compound; symmetry; method; result
orthorhombic KLi2SbSe2S2; Fmm2, orthorhombic; PET-OMat-S (machine-learned potential); "unit cell volume 852.2 Å³; number of formula units Z 4"
trigonal ordered CdSe0.75Te0.25; P3m1, trigonal; Stillinger-Weber (force field); "unit cell volume 233.3 Å³; number of atoms in the cell 8"
cubic CdYAuGa; F-43m, cubic; PET-OMat-S (machine-learned potential); "unit cell volume 334.9 Å³; number of atoms in the cell 16; volume per atom 20.93 Å³"
tetragonal Ag5SnSb; P4/mmm, tetragonal; DFT-HSE06; "unit cell volume 147.8 Å³; number of atoms in the cell 7; volume per atom 21.11 Å³"
cubic Ir; Fd-3m, cubic; DFT (LDA); unit cell volume (24 atoms) 357.3 Å³
orthorhombic PbAg2GeO4; I222, orthorhombic; SevenNet-0 (machine-learned potential); "unit cell volume 246.3 Å³; number of formula units Z 2"
hexagonal AlSb; P6_3/mmc, hexagonal; DFT-HSE06; "unit cell volume 92.51 Å³; number of atoms in the cell 4; volume per atom 23.13 Å³"
rhombohedral Y3Pt4; R-3, rhombohedral; DFT-r2SCAN; unit cell volume (hexagonal axes, Z = 6) 861.0 Å³